{"formula": "PbAg2S2", "sg": "I4_1/amd, no. 141", "xc": "DFT (r2SCAN)", "unit cell volume (Z = 4) [Å³]": 471.0}
{"formula": "CdTe", "sg": "P6_3/mmc, no. 194", "xc": "DFT (r2SCAN)", "unit cell volume [Å³]": 113.9, "number of formula units Z": 2}
{"formula": "HfTa2Mo", "sg": "P4/mmm, no. 123", "xc": "WC", "unit cell volume [Å³]": 71.94, "number of formula units Z": 1, "volume per atom [Å³]": 17.99}
{"formula": "SmOBr", "sg": "P4/nmm, no. 129", "xc": "DFT (r2SCAN)", "unit cell volume (Z = 2) [Å³]": 129.2}